- GaAl₂P₂As (I4̄m2, tetragonal): PBEsol+D3 lowest zone-center optical phonon frequency (negative if imaginary) 89.39 cm⁻¹